Computed values

| Crystal | Functional | Interface dipole Δ [eV] |
|---|---|---|
| Sb2S3(100)/InP(100) | r²SCAN+rVV10 | -0.30 |